Calculated properties

With HSE, we obtain for Ni_Nb in D022 niobium trialuminide (1/9 substitution) a substitution energy E_sub of 1.91 eV. With HSE, we obtain for Mg substituting for Si in Ni3Si [Pm-3m] (1 in 8) (remark: doubtful: it includes the strain energy of another functional's geometry) a substitution energy E_sub of 1.88 eV. Calculations on Ta_Nb (site 1 of 2) in Hf2ZrNb2S10 [P3m1, no. 156] (1/6 substitution) with rVV10 yield a substitution energy E_sub of -0.02 eV. Calculations on Cl substituting for N in V3Ga2N [P4132] (1 in 4) with r²SCAN (remark: doubtful) yield a substitution energy E_sub of 3.24 eV. Calculations on As_P (site 2 of 2) in Y6P3TeSe2 [P-1, no. 2] (1/9 substitution) with HSE yield a substitution energy E_sub of 0.21 eV. With MACE-MPA-0 (machine-learned potential), we obtain for Te_Cl in a sheet of HfS2Cl2 (1/12 substitution) a substitution energy E_sub of 2.53 eV. With r²SCAN+rVV10, we obtain for Ca_Y in AlB2-type yttrium diboride [P6/mmm, no. 191] (1/8 substitution) (remark: doubtful: it includes the strain energy of another functional's geometry) a substitution energy E_sub of 1.60 eV. With HSE, we obtain for Ca substituting for Y in Ba2YTaO6 [I4/m] (1 in 4) (remark: doubtful: it includes the strain energy of another functional's geometry) a substitution energy E_sub of 5.06 eV. Calculations on Na_W in nickel(II) tungstate (NiWO4) [P2/c, no. 13] (1/4 substitution) with HSE (remark: not the ground state) yield a substitution energy E_sub of 11.86 eV. Calculations on Au_Ir in CsCl-type IrAl (1/16 substitution) with SCAN (remark: doubtful: it includes the strain energy of another functional's geometry) yield a substitution energy E_sub of 2.49 eV. With r²SCAN+rVV10, we obtain for Pb_Al in TiNi2Al [Fm-3m, no. 225] (1/8 substitution) (remark: doubtful: it includes the strain energy of another functional's geometry) a substitution energy E_sub of 1.99 eV. Calculations on Ag_Cu in ordered CuIn0.5Ga0.5S2 [I-42m, no. 121] (1/8 substitution) with mBEEF (remark: doubtful: it includes the strain energy of another functional's geometry) yield a substitution energy E_sub of 0.33 eV. With vdW-DF-cx, we obtain for As_Bi in BiInS3 [Pnma, no. 62] (1/8 substitution) (remark: doubtful: it includes the strain energy of another functional's geometry) a substitution energy E_sub of 0.83 eV. With r²SCAN+D3(BJ), we obtain for Si_As in AsP3 [R3m, no. 160] (1/16 substitution) (remark: doubtful: it includes the strain energy of another functional's geometry) a substitution energy E_sub of 0.06 eV. Calculations on Ge_Au in L12 AuCu3 (1/8 substitution) with MS-B86bl (remark: doubtful: it includes the strain energy of another functional's geometry) yield a substitution energy E_sub of 0.30 eV. Calculations on Sb_P (site 1 of 3) in AlB4P3As2 [R3m, no. 160] (1/12 substitution) with r²SCAN yield a substitution energy E_sub of 1.64 eV. With LDA, we obtain for Au_Pt in PtN2O2 [R-3m, no. 166] (1/7 substitution) (remark: doubtful: it includes the strain energy of another functional's geometry) a substitution energy E_sub of 2.45 eV. Calculations on Al_Ge in CaYPd5Ge2 [P4/mmm, no. 123] (1/8 substitution) with HSE yield a substitution energy E_sub of -0.21 eV. With PET-MAD-S 1.6 (machine-learned potential), we obtain for Si substituting for Sn (site 3 of 3) in Sn3Ge13 [Cm] (1 in 6) a substitution energy E_sub of -0.03 eV. With rVV10, we obtain for I_S in HfTaSSe3 [P3m1, no. 156] (1/4 substitution) a substitution energy E_sub of 0.03 eV. Calculations on Al_Nb in Zr3NbTe8 [R-3m, no. 166] (1/4 substitution) with rev-vdW-DF2 (remark: doubtful: it includes the strain energy of another functional's geometry) yield a substitution energy E_sub of 0.77 eV. With MACE-MPA-0 (machine-learned potential), we obtain for Sr substituting for K in CsKO2 [C2/c] (1 in 8) a substitution energy E_sub of -1.79 eV. Calculations on Zr_La in MgLaSn [P-62m, no. 189] (1/9 substitution) with BEEF-vdW (remark: doubtful: it includes the strain energy of another functional's geometry) yield a substitution energy E_sub of 1.41 eV. Calculations on Si_Ge in stannite CZGS (1/5 substitution) with HSE yield a substitution energy E_sub of -0.91 eV.